Simulation summary

Task: estimate the r2SCAN result for SrFeOSe (Pnma, orthorhombic).
Answer: hole eff. mass (b direction) 5.1 m_0 and c-axis hole effective mass 24 m_0

Task: estimate the r2SCAN+rVV10 result for C8H10N4 (P21/c).
Answer: valence-band hole effective mass at an angle of 5° to the reciprocal axis a* 1.3 m_0, hole eff. mass (b direction) 5.2 m_0 and valence-band hole effective mass at an angle of 5° to c 5.8 m_0

Task: estimate the r2SCAN result for Sr3CePu2N6 (C2/m, monoclinic).
Answer: hole effective mass at 20° from the a axis 0.76 m_0, hole eff. mass (b direction) 1.6 m_0 and m_h at 20° to the (001) plane normal 3.3 m_0

Task: estimate the r2SCAN+rVV10 result for C20H8F10O4 (P-1).
Answer: hole mass m_h at 10 degrees from [110] 1.4 m_0 and hole mass m_h at 3 degrees from [1−10] 8.6 m_0

Q: What does r2SCAN+rVV10 give for (H5O2)2(SeO4) (P-421c, tetragonal)?
A: The m_h* (ab plane) is 21 m_0.

Task: estimate the r2SCAN+rVV10 result for ZrSnSe4 (Imm2, orthorhombic).
Answer: c-axis hole effective mass 0.33 m_0, hole eff. mass (b direction) 0.76 m_0 and hole effective mass along the a axis 1.6 m_0

Task: estimate the r2SCAN+rVV10 result for CsNaPbCl6 (P312, trigonal).
Answer: m_h* (ab plane) 33 m_0 and c-axis hole effective mass 24 m_0

Task: estimate the r2SCAN+rVV10 result for Nb3SBr3Cl4 (P3m1, trigonal).
Answer: m_h* (ab plane) 6.3 m_0 and c-axis hole effective mass 8.6 m_0

Q: What does r2SCAN give for Nd2MoN4 (Fddd)?
A: The hole effective mass along the a axis is 1.6 m_0, the c-axis hole effective mass is 1.7 m_0 and the hole eff. mass (b direction) is 1.8 m_0.

Q: What does r2SCAN give for Rb4PbO3 (Pbca, orthorhombic)?
A: The c-axis hole effective mass is 2.5 m_0, the hole effective mass along the a axis is 6.3 m_0 and the hole eff. mass (b direction) is 8.6 m_0.

Task: estimate the r2SCAN+U+rVV10 result for TlMnGe2Cl8 (P-1).
Answer: hole mass m_h at 16 degrees from [111] 1.5 m_0, hole mass m_h at 7 degrees from [1−10] 2.8 m_0 and hole mass m_h at 19 degrees from [11−1] 2.9 m_0

Q: What does r2SCAN+U give for Ca6Ni5O15 (P21, monoclinic)?
A: The hole effective mass at 26° from the a axis is 23 m_0.

Task: estimate the r2SCAN+rVV10 result for C18H15Cl3PSb (P-1).
Answer: hole mass m_h at 14 degrees from [1−11] 2.9 m_0, hole mass m_h at 16 degrees from [111] 3.3 m_0 and hole mass m_h at 8 degrees from [10−1] 11 m_0

Q: What does r2SCAN+rVV10 give for Rb4BeAs2 (R-3m, rhombohedral)?
A: The m_h* (ab plane) is 2.4 m_0 and the c-axis hole effective mass is 3.9 m_0.

Q: What does r2SCAN+rVV10 give for ThS2Br2 (P-1, triclinic)?
A: The hole mass m_h at 13 degrees from [1−11] is 2.3 m_0, the hole mass m_h at 19 degrees from [11−1] is 6.8 m_0 and the hole mass m_h at 10 degrees from [1−1−1] is 14 m_0.

Task: estimate the r2SCAN result for Ca2InAlO5 (Cmc21, orthorhombic).
Answer: c-axis hole effective mass 1.9 m_0, hole effective mass along the a axis 4.4 m_0 and hole eff. mass (b direction) 11 m_0